Q: What does HSE06 give for TaCrN in P4/nmm (at the lattice parameters of ZrCrN)?
A: The lowest optical phonon frequency at Γ (imaginary shown as negative) is 98.98 cm⁻¹.

Task: estimate the r²SCAN result for shirokshinite (KNaMg₂Si₄O₁₀F₂).
Answer: lowest optical phonon frequency at Γ (imaginary shown as negative) 75.11 cm⁻¹, average high-frequency dielectric constant 2.368 and directionally averaged long-wavelength refractive index 1.539

Task: estimate the PET-OMat-S (machine-learned potential) result for cubic antiperovskite Ca₃GeO in Pm-3m (+0.75% uniaxial deformation along [001]).
Answer: lowest optical phonon frequency at Γ (imaginary shown as negative) 100.8 cm⁻¹

Task: estimate the HSE06 result for LiAsF₆ in Fm-3m.
Answer: lowest optical phonon frequency at Γ (imaginary shown as negative) -40.73 cm⁻¹

Task: estimate the r²SCAN result for rock-salt AgCl in Fm-3m (-1.6% uniaxial deformation along [111]).
Answer: lowest optical phonon frequency at Γ (imaginary shown as negative) 111.7 cm⁻¹, average high-frequency dielectric constant 4.531, directionally averaged long-wavelength refractive index 2.129 and birefringence Δn (ne − no) -0.015
Experimentally, unstrained AgCl (Fm-3m) has an electronic permittivity of 3.97 (low temperature). Experimentally, unstrained AgCl (chlorargyrite, Fm-3m) has a refractive index of 2.07 (at 589 nm, cubic).

Task: estimate the SevenNet-0+D3(BJ) (machine-learned potential) result for C₆H₈FNS₂ in P4₁.
Answer: lowest optical phonon frequency at Γ (imaginary shown as negative) 35.76 cm⁻¹

Q: What does r²SCAN give for Co₃Si in P6₃/mmc (+2.4% uniaxial deformation along [0001])?
A: The lowest optical phonon frequency at Γ (imaginary shown as negative) is 59.68 cm⁻¹.

Task: estimate the HSE06 result for Cs₃RbAs₄H₄ in P1 (3 GPa).
Answer: lowest optical phonon frequency at Γ (imaginary shown as negative) 44.43 cm⁻¹

Task: estimate the r²SCAN result for Nb₄B₂SnTe in P-6m2 (-2.4% uniaxial deformation along [11-20]).
Answer: lowest optical phonon frequency at Γ (imaginary shown as negative) 86.84 cm⁻¹

Task: estimate the PET-OMAD-S+D3(BJ) (machine-learned potential) result for In₅Al₂P₄As₃ in R3m (biaxially strained by +2.4% in the (0001) plane).
Answer: lowest optical phonon frequency at Γ (imaginary shown as negative) 28.58 cm⁻¹

Q: What does r²SCAN give for GaAl₃P₂Sb₂ in Cm?
A: The lowest optical phonon frequency at Γ (imaginary shown as negative) is 59.69 cm⁻¹.

Q: What does SevenNet-l3i5 (machine-learned potential) give for Sr₂TiRuO₆ in I4/m (5 GPa)?
A: The lowest optical phonon frequency at Γ (imaginary shown as negative) is 21.58 cm⁻¹.